First-principles data

trigonal Fe4SrBaO8 (P-31m); HSE06 fit to orders, Monte Carlo (remark: classical, and 726 K with the quantum factor); Néel temperature T_N from a fit to HSE06 energies of magnetic orderings 519 K
monoclinic CoF3 (C2/c), transition: Néel; HSE06 fit to orders, Monte Carlo; Néel temperature T_N from a fit to HSE06 energies of magnetic orderings 324 K; vs experimental value: CoF3 (rhombohedral): Néel temperature 460 K (G-type)